Simulation summary

We ran GAM on PbSn4Se5 [C2/m] and found that its cell volume V is 618.5 Å³, its number of atoms in the cell is 20 and its volume per atom is 30.93 Å³.
When Cs8K8Pb15OsCl48 [P1] is calculated with DFT-r2SCAN, the unit-cell volume is 2661 Å³ and the number of formula units Z is 1.
We ran optB88-vdW on MgYSn2 [P4/mmm] and found that its unit cell volume (4 atoms) is 103.3 Å³.
We ran DFT-HSE06 on Mg2YAg3 [P4/mmm] and found that its volume of the conventional unit cell is 122.8 Å³ and its number of formula units Z is 1.
We ran DFT-r2SCAN on Ba3SiI2 [Fddd] and found that its conventional cell volume is 4284 Å³, its number of formula units Z is 16 and its volume per atom is 44.62 Å³.
When Y5InTe4 [I4/m] is calculated with PET-OMAD-S (machine-learned potential), the volume of the conventional unit cell (Z = 2) is 563.6 Å³.
When Sr2CuFeO3Se [P4/nmm] is calculated with SOGGA, the cell volume V is 237.5 Å³ and the number of formula units Z is 2.
We ran DFT-PBEsol on HfAu2 [I4/mmm] and found that its conventional cell volume (Z = 2) is 107.5 Å³.
When Ba3CaPu2O9 [P321] is calculated with r2SCAN+U, the unit cell volume (Z = 1) is 246.2 Å³ and the volume per atom is 16.41 Å³.
When ilmenite-type manganese metastannate [R-3] is calculated with PET-OMat-S (machine-learned potential), the cell volume V (hexagonal axes, 30 atoms) is 377.9 Å³.
When Hf3VPt4 [I4mm] is calculated with DFT-PBEsol, the volume of the conventional unit cell (Z = 2) is 273.6 Å³ and the volume per atom is 17.10 Å³.
We ran DFT-r2SCAN on SrCaPd2Ga2 [P-3m1] and found that its cell volume V is 135.6 Å³ and its number of formula units Z is 1.